orthorhombic VP2O7 (space group Fdd2, No. 43) by r²SCAN+U and HSE06 => high-frequency dielectric constant ε∞ 2.69, ε0 − ε∞ 2.41, optical refractive index 1.64, Δn 0.018, below-gap reflectance 0.059, clamped-ion polarisability 11.0 Å³ per formula unit
Fe(SCN)2 (space group C2/m) by r²SCAN+rVV10 and HSE06 => high-frequency dielectric constant ε∞ 4.02, ε0 − ε∞ 2.34, optical refractive index 2.00, Δn 0.649, below-gap reflectance 0.112, clamped-ion polarisability 13.8 Å³ per formula unit